Simulation summary

formula; symmetry; method; cell volume V (10 atoms) [Å³]
CaAuLiGe2; I-4m2; GGA-PBEsol; 189.0